Calculated properties

| crystal | symmetry | functional | result |
|---|---|---|---|
| LiScZrON₂ | #44 | r2SCAN+rVV10 | unit cell volume 134.5 Å³; number of formula units Z 2 |
| Ba₂(CN₂)Br₂ | #12 | DFT (r2SCAN) | unit cell volume 375.5 Å³; number of atoms in the cell 14 |
| Sc₂GeTe₄ | #12 | DFT-PBEsol | unit cell volume 398.1 Å³; number of atoms in the cell 14 |
| 3R-Lu₂CCl₂ | - | r2SCAN+D3(BJ) | cell volume (hexagonal axes, 15 atoms) 301.5 Å³ |
| Na3LiBe4Sb4 | P-3m1 | HSE06+D3 | cell volume 235.1 Å³; number of formula units Z 1 |
| B1 SrS | - | DFT-PBE | cell volume 222.7 Å³; number of atoms in the cell 8; volume per atom 27.84 Å³ |
| Ta₃AsP₂ | #187 | DFT (r2SCAN) | unit cell volume (6 atoms) 97.75 Å³ |
| ZrSe | P63/mmc | DFT (r2SCAN) | volume of the unit cell 79.96 Å³; number of formula units Z 2; volume per atom 19.99 Å³ |
| NaRuO₂ (sodium ruthenium oxide) | #58 | DFT-PBEsol | cell volume 78.37 Å³; number of formula units Z 2 |
| Hf4Ta2TlPbB8 | P3m1 | DFT (r2SCAN) | volume of the conventional unit cell (Z = 1) 208.8 Å³ |
| intermetallic Ta₂RuCo₅ | #65 | SevenNet-l3i5 (machine-learned potential) | unit cell volume 201.8 Å³; number of formula units Z 2; volume per atom 12.61 Å³ |
| Al₃GaP₂Sb₂ | #6 | PET-OMAD-S (machine-learned potential) | unit cell volume 194.0 Å³; number of formula units Z 1 |
| SnO₂ (tin oxide) | #137 | PW91 | cell volume V (Z = 2) 70.69 Å³ |
| intermetallic AgZn₇ | #225 | DFT (r2SCAN) | conventional cell volume (32 atoms) 468.2 Å³; volume per atom 14.63 Å³ |
| Sb₆Te₁₃ | #166 | rev-vdW-DF2 | conventional cell volume (hexagonal axes, Z = 3) 1840 Å³; volume per atom 32.28 Å³ |
| HgCd₂O₃ (mercury cadmium oxide) | #12 | DFT (r2SCAN) | cell volume 176.8 Å³; number of formula units Z 2; volume per atom 14.73 Å³ |